DFT results

Formula; Space group; Case; Theory; Remark; Result
Ca₃Pt₈Ag; R3m, #160; -; r²SCAN; -; bulk modulus 155 GPa
Ba₂Cu₆As₅; I4/mmm, #139; -; r²SCAN; -; theoretical band gap 0.00 eV
SrCuP2; Fmm2; -; r²SCAN; -; "field gradient Vzz (Sr) -1.53 ×10²¹ V/m²; field gradient's asymmetry (Sr) 0.16; quadrupole coupling size (Sr) 11.3 MHz; highest NQR line (Sr) 1.87 MHz; field gradient Vzz (Cu) 1.68 ×10²¹ V/m²; field gradient's asymmetry (Cu) 0.34"
Sr₁₀CuFe₄O₂₀; I4/m, #87; -; r2SCAN+U; -; "mean Bader basin volume (Sr) 16.1 Å³; mean Bader basin volume (Cu) 7.7 Å³; mean Bader basin volume (Fe) 6.5 Å³; mean Bader basin volume (O) 13.3 Å³"
KBaFeF₆; P312, #149; -; HSE06; -; theoretical band gap 5.46 eV
Cu₅Zn₆; Immm, #71; -; r²SCAN; -; "mean Bader basin volume (Cu) 12.8 Å³; mean Bader basin volume (Zn) 13.2 Å³"
BaAgS₅; C2/c, #15; -; r2SCAN+rVV10; -; "mean Bader basin volume (Ag) 19.9 Å³; mean Bader basin volume (Ba) 26.4 Å³; mean Bader basin volume (S) 24.6 Å³"
Ba2CdUS5; Cmc21; -; r2SCAN+rVV10; -; "hole mass (along a) 0.76 m_e; hole mass (along c) 6.1 m_e"
Co₅Ni; Cmmm, #65; -; r²SCAN; -; "electrons per atom (filled shells, Co 3d) 7.7; band centre from the Fermi level (filled shells, Co 3d) -3.02 eV; electrons per atom (filled shells, Ni 3d) 8.8; band centre from the Fermi level (filled shells, Ni 3d) -2.47 eV"
Ir7Ge3Si; P-6m2; -; r²SCAN; -; "density 15.75 g/cm³; mean distance to the nearest neighbour 2.467 Å; lattice constant a 4.079 Å; lattice constant c 11.65 Å; mean distance from the Ir site to its first shell of neighbours 2.765 Å"
Zr₆ON₂; P-31m, #162; -; r²SCAN; -; "shear modulus 93 GPa; Young's modulus 236 GPa"
GeRuSe; Pmn2₁, #31; -; r²SCAN; -; volume 17.3 Å³/atom
ZrTa₃Fe₈; R3m, #160; -; r2SCAN + spin-orbit coupling; -; "magnetic anisotropy constant -0.80 MJ/m³; magnetic anisotropy energy -0.10 meV per magnetic atom; spin magnetisation 1.12 T"
Sr₅Mn₂N₆; C2/c, #15; -; r²SCAN; -; "mean Bader charge (Sr) 1.44 e; mean Bader charge (Mn) 1.31 e; mean Bader charge (N) -1.63 e"
Ti5Ir6Al; Immm; -; HSE12; -; density of states within about 0.4 eV of the Fermi level 0.279 states/eV per atom
C10H2I2O2S2; C2/c; -; HSE06+D3; -; "theoretical smallest direct gap 1.686 eV; hole mass (harmonic mean over directions) 2.159 m_e"
cubic AuZn (111) grown on rhombohedral Bi₂Te₃ (0001); -; -; r2SCAN+rVV10; this method failed a lab check: work of separation; work of separation 0.778 J/m²
Mo₃CAs; Cmcm, #63; -; r2SCAN+SOC; -; volume 13.6 Å³/atom
CaCr₂O(PO₄)₂; Pnma, #62; -; HSE06; -; theoretical band gap 3.81 eV
ordered W₀.₂₅Mo₀.₇₅Se₁.₅Te₀.₅; Imm2, #44; neutral missing Se atom (VSe) (site 2 of 3), 24-atom simulation cell; rVV10; -; theoretical gap between filled and empty levels 0.123 eV
CaYSeS; P4/mmm, #123; superlattice with 1/1 periodicity; r2SCAN+SOC; -; density of states within about 0.4 eV of the Fermi level 0.298 states/eV per atom
SrMg₂In₃; Cmcm, #63; -; r²SCAN; -; "plasma frequency 3.63 eV; rms Fermi velocity 6.48 ×10⁵ m/s; resistivity times mean free path 25.2 ×10⁻¹⁶ Ω m²; lowest plasma frequency 3.29 eV; highest plasma frequency 4.11 eV; resistivity times mean free path along best axis 19.7 ×10⁻¹⁶ Ω m²"
CsCaBiO₃; P2₁/m, #11; -; r2SCAN+rVV10; -; "electron mass (along b) 1.8 m_e; electron mass (at 5° from a) 1.8 m_e; electron mass (at 5° from the normal to the ab plane) 2.1 m_e"
Ac2Au3Al4Sn; P-4m2; -; r²SCAN; -; "plasma frequency 4.33 eV; rms Fermi velocity 6.85 ×10⁵ m/s; resistivity times mean free path 18.7 ×10⁻¹⁶ Ω m²; lowest plasma frequency 2.80 eV; highest plasma frequency 4.91 eV; resistivity times mean free path along best axis 14.7 ×10⁻¹⁶ Ω m²"
TiCrAs; P-62m, #189; -; r²SCAN; -; formation energy -0.62 eV/atom
KHBr2; R-3m; -3.6% uniaxial strain along [1-100], other dimensions held; vdW-DF-cx; -; lowest optical phonon at the zone centre (negative if imaginary) 55.38 cm⁻¹
CdCoIO₆; P312, #149; -; HSE06; -; theoretical band gap 3.27 eV
SrGa₁.₅Al₂.₅O₇; C2/c, #15; chemically disordered alloy; r²SCAN; -; "mixing energy 2.8 meV/atom; interaction parameter 0.036 eV per shared site; density 3.81 g/cm³; volume above Vegard's law 0.0 %"
RbMgInBr6; P-31c; -; r2SCAN+rVV10; -; "field gradient Vzz (Br) 21.1 ×10²¹ V/m²; field gradient's asymmetry (Br) 0.84; quadrupole coupling size (Br) 157 MHz; highest NQR line (Br) 87.4 MHz"
La₈SiAs₅; I-4, #82; -; r2SCAN+rVV10; -; "nearest neighbours (La–Si) 3.02 Å; nearest neighbours (La–As) 3.03 Å"
La4Al3; R-3; -; r²SCAN; -; "density 5.287 g/cm³; mean distance to the nearest neighbour 3.099 Å; lattice constant a 14.32 Å; lattice constant c 6.755 Å; mean distance from the Al site to its 14 nearest neighbours 3.606 Å"
In₃BiTe; P2₁/m, #11; -; r2SCAN+rVV10; -; "permittivity at 633 nm (ε1) 2.1; permittivity at 633 nm (ε2) 31"